Computed values

| Formula | Symmetry | System | Method | Remark | Result |
|---|---|---|---|---|---|
| Cu6Zn5Ge | P2/m | - | DFT-r2SCAN | - | C46 1.7 GPa |
| Cs₂Li₃Br₅ | C2/m | - | r²SCAN+rVV10 | - | bulk modulus divided by modulus of rigidity 1.97; longitudinal sound velocity 2.85 km/s; shear sound velocity 1.57 km/s; average sound velocity 1.75 km/s; ΘD 167 K; minimal lattice thermal conductivity (k_min) 0.34 W/m·K |
| LaMg₃Pd₂ | C2/m | - | DFT-r2SCAN | - | ΔEf -0.5 eV/atom |
| sodium iron trifluoride | Pnma | - | r²SCAN+U | - | Fe 3d electron count per atom (filled states) 6.1; centre of gravity of the occupied Fe 3d states with respect to the top of the valence band -3.29 eV; F 2p electron count per atom (filled states) 5.8; centre of gravity of the occupied F 2p states with respect to the top of the valence band -5.18 eV |
| BiGeSbO₆ | P312 | - | DFT-r2SCAN | - | minimum germanium–oxygen bond distance d_min 1.90 Å; minimum antimony–oxygen bond distance d_min 1.98 Å; minimum bismuth–oxygen bond distance d_min 2.39 Å |
| Ca₃InP₃ | Pnma | free carriers (electrons) | HSE06 + SOC | - | Seebeck coefficient S at T = 300 K and doping concentration 1e+18 cm⁻³ -417 μV K⁻¹; Seebeck coefficient S at T = 300 K and doping concentration 1e+19 cm⁻³ -226 μV K⁻¹; Seebeck coefficient S at T = 300 K and doping concentration 1e+20 cm⁻³ -84 μV K⁻¹ |
| BaCa₃Rh | P6₃/mmc | - | DFT-r2SCAN | - | fractional change in magnetic moment per fractional change in volume -1.06; bulk modulus (K) 15.1 GPa |
| Cu2ZnSnSe2S2 | Fmm2 | - | r²SCAN + SOC | The undoped crystal's own electrons and holes change the coefficient by 10 μV/K or more up to 10¹⁸ per cm³ at 300 K, up to 10¹⁹ at 600 K and up to 10²⁰ at 900 K, and the second set's often at heavier doping and lower temperature too. Those values, of which some even have their sign reversed, hang on the gap, and on giving electrons and holes the same relaxation time. r2SCAN usually makes a gap too narrow. HSE06 gives these bands a gap of 0.82 eV | Seebeck coefficient along a at zero doping and T = 300 K -67 μV K⁻¹; Seebeck coefficient along a at zero doping and T = 600 K -34 μV K⁻¹; Seebeck coefficient along a at zero doping and T = 900 K -29 μV K⁻¹; Sb (undoped, 300 K) -260 μV K⁻¹; Sb (undoped, 600 K) -145 μV K⁻¹; Sb (undoped, 900 K) -128 μV K⁻¹ |